First-principles data

Compound	Symmetry	Functional	Result
Cd2Sn2AsP3	C2	r2SCAN	conventional cell volume (16 atoms) 418.9 Å³; volume per atom 26.18 Å³
CaTe	P63/mmc	LDA	volume of the unit cell (4 atoms) 121.4 Å³
TiVBr6	P42/m	r²SCAN+U+rVV10	unit cell volume 466.9 Å³; number of atoms in the cell 16
ZrMo2 Laves phase	-	PET-OMATPES (a learned potential that was trained on r²SCAN), at its own relaxed structure and not DFT's	unit cell volume 439.2 Å³; number of atoms in the cell 24
Ti2VCN2	Imm2	PBEsol	unit cell volume (Z = 2) 110.0 Å³; volume per atom 9.167 Å³
Sr2MgWO6	I4/m	PET-OMAD-S+D3(BJ) (machine-learned potential)	unit cell volume 240.0 Å³; number of atoms in the cell 20; volume per atom 12.00 Å³
C16H12Cl2CuN2O6	P-1	r²SCAN+rVV10	unit-cell volume 794.0 Å³; number of atoms in the cell 78
Cd2LaSbO6	R-3	PBE	cell volume (hexagonal axes, 30 atoms) 443.2 Å³; volume per atom 14.77 Å³
orthorhombic CaTiO3	Pnma	revPBE	volume of the unit cell 232.6 Å³; number of formula units Z 4
Pd3AuS4	P2/m	r2SCAN	cell volume V (Z = 2) 313.9 Å³
CaAgO2	C2/m	PBEsol	unit cell volume 210.6 Å³; number of formula units Z 4; volume per atom 13.16 Å³
CuGa2Te4	I-42m	PET-OMAD-S (machine-learned potential)	unit cell volume (Z = 2) 393.3 Å³; volume per atom 28.09 Å³
GaSi6P	R3m	r2SCAN	conventional cell volume (hexagonal axes, 24 atoms) 483.6 Å³; volume per atom 20.15 Å³
YTa3N6	P21/m	HSEsol	conventional cell volume 221.2 Å³; number of formula units Z 2
Rb3NaNp3S8	R-3m	r²SCAN+rVV10	unit-cell volume (hexagonal axes) 1296 Å³; number of atoms in the cell 45
Sn3Si5	P-43m	GFN1-xTB (tight binding)	cell volume (8 atoms) 204.7 Å³
Cr2C	I4/mcm	r2SCAN	cell volume 106.5 Å³; number of atoms in the cell 12; volume per atom 8.875 Å³
Ce2Co2PbGeH2	P4mm	SevenNet-l3i5 (machine-learned potential)	cell volume 129.1 Å³; number of formula units Z 1; volume per atom 16.14 Å³
HfZr2MoC4	C2/m	PBEsol	cell volume 189.1 Å³; number of atoms in the cell 16
Sr2CeIrO6	P21/c	r²SCAN+U	conventional cell volume 282.4 Å³; number of formula units Z 2
TiPd5P	P4/mmm	PBEsol	unit-cell volume 102.3 Å³; number of atoms in the cell 7
Mn2CoNi9	P4/mmm	PBEsol	volume of the unit cell 128.4 Å³; number of atoms in the cell 12
In2SnO5	Pnma	HSE06	unit cell volume (Z = 4) 400.0 Å³
Lu2S3	R-3	PET-MAD-S 1.6 (machine-learned potential)	unit cell volume (hexagonal axes) 735.3 Å³; number of atoms in the cell 30
Pt3Zn2	P4/mmm	PBEsol	cell volume 141.7 Å³; number of atoms in the cell 10
Li2TaSbO6	R3	PBE	unit cell volume (hexagonal axes) 327.5 Å³; number of formula units Z 3
La2YAg5	I4/mmm	r2SCAN	conventional cell volume 387.0 Å³; number of atoms in the cell 16; volume per atom 24.19 Å³
Y2PTe	C2/m	HSE06	cell volume 205.1 Å³; number of atoms in the cell 8
Rb2InGaH4	Amm2	PBEsol	unit cell volume 338.9 Å³; number of formula units Z 2
Sr4Bi2S	I4/mmm	AM05	volume of the unit cell 521.4 Å³; number of atoms in the cell 14; volume per atom 37.24 Å³
Sc2Se3	P21/m	PBEsol	volume of the unit cell 236.9 Å³; number of atoms in the cell 10
chalcopyrite CuAlS2	I-42d	r2SCAN	cell volume 293.8 Å³; number of atoms in the cell 16